Calculated properties

GGA-PBEsol run on MgPt2Ga (I4/mmm) finished: elastic constant C13 = 135.1 GPa, elastic constant C33 = 229.7 GPa, elastic constant C44 = 76.78 GPa, Drude plasma energy (mean over directions) = 6.867 eV, Drude plasma energy (in the basal plane) = 5.265 eV, Drude plasma energy (along c) = 9.275 eV
r²SCAN run on Sc3IrIn2 (Cmmm) finished: nearest neighbours (Sc–Ir) = 2.72 Å, nearest neighbours (Sc–In) = 2.92 Å
r²SCAN run on InCuZr (F-43m) finished: bulk modulus = 110 GPa
AMSET without the carriers' screening of phonons (r2SCAN's bands fitted to HSE06's, with spin-orbit coupling) run on SnSi2S6 (C2/c) finished: share of polar phonons in the pure crystal's scattering of holes at 600 K = 97 %, ratio of the best axis's peak power factor with holes at 600 K by AMSET to the worst axis's at that doping = 4.4, peak power factor with holes at 600 K by AMSET along the best axis = 4.5 μW/(cm K²), conductivity with 10¹⁹ holes per cm³ at 600 K by AMSET = 3 S/cm, mobility with 10¹⁹ holes per cm³ at 600 K by AMSET = 2 cm²/(V s)
r²SCAN run on Ge3SiO8 (P3221) finished: volume = 13.3 Å³/atom
r2SCAN with HSE06 band edges run on MgSrP3O2N5 (P21/c), F replacing O, site 4e, (x, y, z) = (0.28, 0.55, 0.45), μ limit with the lowest defect E_form finished: formation energy with Fermi level in mid gap = 2.10 eV
r²SCAN run on PbKB5O9 (P21/c) finished: mean electron effective mass = 2.00 m_e
r²SCAN run on Y4ZnC2Bi (P-6m2) finished: net magnetic moment = 0.15 μB/atom